Ti2NbAl5 (I4/mmm)
functional: HSE06
calculated band-gap energy: 0.0 eV

Cu2TiS4 (Imma)
functional: r²SCAN
perceptual lightness L*: 71
CIE 1976 a* coordinate: 0.00
color parameter b*: 12
CIELAB chroma: 12

β-Si3N4 (#176), complex of a B substitutional on Si and a B substitutional on Si
functional: HSE06
double acceptor level (−/2−) above Ev: 1.91 eV
double acceptor level (−/2−) below Ec: 3.87 eV

Tb6RhBr10 (#2)
functional: r²SCAN+rVV10
net magnetisation without the 4f contribution: 1 μB per formula unit
magnetisation excluding the 4f contribution: 0.022 T

AlAsO4 (100) (#65), 6.0-Å-thick slab
functional: vdW-DF-cx
surface electron affinity χ: 8.0 eV

Y4Rh7Si6 (Im-3m)
functional: r²SCAN
perceptual lightness L*: 77
CIE 1976 a* coordinate: 0.00
color parameter b*: 5
CIELAB chroma: 6

Be13Si3B6C2 (#115)
functional: r²SCAN
shear modulus of elasticity: 195 GPa
modulus of elasticity: 425 GPa

BaLa3Mn4O10 (#9)
functional: r²SCAN+U
mean atomic volume: 14 Å³ per atom

TiFeSb (100) (#216), terminated by half a layer of Fe, with TiSb beneath
functional: r²SCAN
tensile surface stress τ averaged over in-plane directions: 1.2 N/m

AsO2 (#141)
functional: PBEsol
calculated band-gap energy: 0.0 eV

Au2SnBi (P-6m2), Pb substituting for Bi, 1 in 8
functional: BEEF-vdW
density of states within about 0.4 eV of the Fermi energy: 0.404 states/eV per atom

VZnSn4 (#124)
functional: r²SCAN
DOS at EF with SOC: 0.52 per eV per atom

Sr4GeSe5 (#79)
functional: r²SCAN+rVV10
principal EFG component Vzz at the Sr site: -0.98 ×10²¹ V/m²
strontium electric field gradient (EFG) asymmetry parameter: 0.59
magnitude of CQ(Sr): 7.22 MHz
frequency of the uppermost Sr NQR line: 1.17 MHz
principal EFG component Vzz at the Ge site: -11.7 ×10²¹ V/m²
germanium electric field gradient (EFG) asymmetry parameter: 0.00

Mg14CoZn (#38)
functional: r²SCAN
formation energy per atom: 0.1 eV per atom

FeBr2 (C2/m)
functional: r²SCAN+U+rVV10
formation energy per atom: -0.8 eV per atom
experimental value: FeBr2 (P-3m1): formation enthalpy = -59.5 kcal/mol, or -0.86 eV/atom (298 K)

Y3GaC (#221)
functional: r²SCAN
calculated band-gap energy: 0.0 eV

SrSn2O5 (Cmmm)
functional: r²SCAN
mean atomic volume: 13 Å³ per atom

Ti2Nb2GaC3 (P63/mmc)
functional: r²SCAN
average Bader volume per Ti atom: 9.7 Å^3
average Bader volume per Nb atom: 10.8 Å^3
average Bader volume per Ga atom: 22.1 Å^3
average Bader volume per C atom: 12.1 Å^3

Si2ON2 (Cmc21), Ni on Si's site, in the growth that favours it most
functional: r²SCAN with HSE06 band edges
remark: further charges may be stable
E_f(q = +2, EF = E_VBM): 5.56 eV
E_f(q = +1, EF = E_VBM): 5.01 eV
E_f(q = 0, EF = E_VBM): 5.66 eV
E_f(q = -1, EF = E_VBM): 7.20 eV
E_f(q = -2, EF = E_VBM): 10.97 eV
E_f(q = -3, EF = E_VBM): 17.44 eV

ScCu6In6 (#71)
functional: r²SCAN
In 5p PDOS per atom integrated over occupied states: 2.4
EF-referenced center of mass of the occupied In 5p partial DOS: -3.64 eV

kesterite-type Cu2ZnGeTe4, vacancy on the Cu sublattice, Wyckoff position 2a (0, 0, 0)
functional: r²SCAN+rVV10 with HSE06 band edges
acceptor ionization energy (0/−): 0.02 eV
acceptor level (0/−) below Ec: 0.53 eV

Ra2ScNbO6 (Fm-3m)
functional: r²SCAN shifted to the HSE06 gap
n∞: 2.13
ion-clamped dielectric constant: 4.56
refractive index at a wavelength of 589 nm: 2.19
Vd: 28
direct absorption onset at α = 1 μm⁻¹: 4.36 eV
calculated offset of the absorption onset above the band gap: 0.11 eV

Ba2Pd6AuBi (#148)
functional: r²SCAN
shear modulus of elasticity: 18.1 GPa
modulus of elasticity: 50.5 GPa
Poisson ratio: 0.40
crystal density: 9.39 g cm⁻³
bulk modulus −V(∂P/∂V): 83.0 GPa
AU: 2.4

K3In(AsO4)2 (#12)
functional: r²SCAN
mean atomic volume: 15 Å³ per atom

Cd2GeSiAs4 (#82), neutral vacancy on the Si sublattice, at the Si-rich extreme
functional: r²SCAN+rVV10
remark: ends as As on Si's site beside a vacancy of As
variation of the total magnetic moment: 0.0 Bohr magnetons

Na2CrF4 (P21/c)
functional: r²SCAN+U
TC: 7.9 K
mean-field critical temperature: 16 K
Curie–Weiss temperature: 16 K
spin-wave bandwidth: 3.8 meV
spin wave stiffness D: 3.8 meV Å²
exchange stiffness A: 0.07 pJ/m
experimental value: Curie-Weiss temperature = 0 K

MgZr3Tc2 (#123)
functional: r²SCAN
R(450 nm): 54 %
R(550 nm): 51 %
R(633 nm): 54 %
R(650 nm): 53 %

Ba3MoO6 (C2/m), +1% biaxial strain in the (010) plane
functional: PBE0+SOC
calculated band-gap energy: 4.0 eV

RbCrVI6 (#149)
functional: r²SCAN+U+rVV10
principal EFG component Vzz at the I site: -32.8 ×10²¹ V/m²
iodine electric field gradient (EFG) asymmetry parameter: 0.97
magnitude of CQ(I): 546 MHz
frequency of the uppermost I NQR line: 145 MHz

Na2WO4 (#227)
functional: strained cells' stresses (r²SCAN+U)
longitudinal modulus used as AMSET input: 105 GPa

Ni4BiSb12 (#204)
functional: r²SCAN
compression modulus: 81 GPa

CaZnOS (#186), N substitutional on S
functional: r²SCAN with HSE06 band edges
ZPL of the conduction-band-to-defect transition (initial charge state 0): 2.90 eV
E_rel (e⁻ capture at q = 0): 1.15 eV
average phonon energy for electron capture in charge state 0: 35 meV
Huang–Rhys factor (lower bound) for electron capture in the 0 charge state: 32.7
luminescence band maximum for radiative capture of an electron by the defect with charge 0: 1.75 eV